DFT results

compound & space group & method & result \\
\hline
CaCu2SiSeS3 & No. 8 & r²SCAN & cell volume V (Z = 2) 325.8 Å³; volume per atom 20.36 Å³ \\
Sc5InAlN7 & No. 8 & PET-OMat-S (machine-learned potential) & unit cell volume (Z = 2) 317.5 Å³ \\
PdAgZn14 & No. 123 & r²SCAN & unit cell volume 226.9 Å³; number of formula units Z 1 \\
Al3BN4 & P3m1 & LAK & cell volume V 75.48 Å³; number of formula units Z 1 \\